Simulation summary

[r2SCAN+rVV10] ordered Mg₀.₇₅Hg₀.₂₅Se (space group Pmn2₁, No. 31), self-trapped electron (remark: no self-trapped carrier was found): self-trapping energy = 0.00 eV
[r2SCAN+rVV10] Ag2 Br7 Cs2 Rb1 (space group I4/mmm, No. 139): average atomic basin volume of cesium from Bader analysis = 38.8 Å^3, average atomic basin volume of rubidium from Bader analysis = 28.3 Å^3, average atomic basin volume of silver from Bader analysis = 16.9 Å^3, average atomic basin volume of bromine from Bader analysis = 36.2 Å^3
[DFT-r2SCAN] Y2IrPtIn4 (space group Amm2) (remark: metallic, and in good metals electrons carry most of the heat): K/μ = 2.66, vl = 3.98 km s⁻¹, transverse elastic wave velocity vt = 1.99 km s⁻¹, mean sound velocity vm = 2.23 km s⁻¹, θD = 237 K, lower limit of lattice thermal conductivity = 0.56 W/(m·K)
[DFT-r2SCAN] Al1 Pt4 Sc3 (space group P4/mmm, No. 123): principal EFG component Vzz at the Al site = -0.35 ×10²¹ V/m², (Vxx − Vyy)/Vzz at the Al site = 0.00, Al NQCC (absolute value) = 1.25 MHz, Al NQR frequency ν_NQR (highest line) = 0.375 MHz
[r2SCAN+SOC] CdI2-type SiS₂, electrons: Seebeck coefficient at 900 K and a carrier concentration of 1e+18 cm⁻³ = -706 uV/K, Seebeck coefficient at 900 K and a carrier concentration of 1e+19 cm⁻³ = -508 uV/K, Seebeck coefficient at 900 K and a carrier concentration of 1e+20 cm⁻³ = -310 uV/K, Seebeck coefficient at 900 K and a carrier concentration of 1e+21 cm⁻³ = -121 uV/K
[DFT-PBEsol] Pb6 S8 Se1 Sn6 Te3 (space group Cm, No. 8): mixing enthalpy with respect to P3m1 Pb₃Sn₃S₄Se₂ and P3m1 Pb₃Sn₃S₄Te₂ = 3.446 meV/atom
[r2SCAN+rVV10] AuSe2Br (space group Cm): N(EF) = 0.045 per eV per atom
[DFT-HSE06] Fe4 Ga1 O12 Y3 (space group I4̄2d, No. 122): calculated direct band gap = 3.66 eV
[r2SCAN shifted to the HSE06 gap] Hf1 N3 P1 (space group C2/c, No. 15): threshold energy for direct absorption of 1 per micrometer = 4.08 eV, calculated absorption onset energy minus bandgap = 0.54 eV, threshold energy for direct absorption of 10 per micrometer = 4.37 eV, coefficient of direct absorption for 589 nm light = 0.00 per μm, ideal solar conversion efficiency of a 0.5 micron thick PV cell without phonon-assisted absorption = 0.0 %
[vdW-DF3-opt2] Hf3C (space group Immm): volume = 17.9 Å^3/atom
[DFT-r2SCAN] In1 Ni2 U2 (space group P4/mbm, No. 127) (remark: metallic, and in good metals electrons carry most of the heat): K/μ = 2.86, vl = 3.56 km s⁻¹, transverse elastic wave velocity vt = 1.74 km s⁻¹, mean sound velocity vm = 1.95 km s⁻¹, θD = 215 K, lower limit of lattice thermal conductivity = 0.54 W/(m·K)
[DFT-r2SCAN] Cd1 La1 O1 (space group P4/nmm, No. 129), (101) facet: work function φ = 2.57 eV
[EAM (force field)] D022 TaNi₃ (space group I4/mmm, No. 139), biaxially strained by +2.4% in the (100) plane, cell otherwise fixed: lowest zone-center optical phonon frequency (negative if imaginary) = 140.9 1/cm
[r2SCAN+rVV10] GeTaWS7 (space group P1): D_calc = 4.90 g/cm3, energy relative to the most stable decomposition products = 71 meV/atom, cohesive energy = 4.94 eV/atom, N(EF) = 0.20 per eV per atom
[DFT-r2SCAN] Bi3 La1 Nb2 O11 Pb1 Te1 (space group P2₁/m, No. 11), (114) facet: work function φ = 4.27 eV
[PET-OMat-S (machine-learned potential)] Co2Ni3 (space group Immm): GH = 97.33 GPa, Hill-averaged Young's modulus = 249.5 GPa, νH = 0.282, vL (polycrystal) = 5.952 km s⁻¹, transverse sound velocity vt of the polycrystalline aggregate = 3.280 km s⁻¹, Debye temperature from elastic constants = 492.5 K; vs lab value: Co0.4Ni0.6 (alloy, Fm-3m): Young's modulus 199.07 GPa (film, electrodeposited)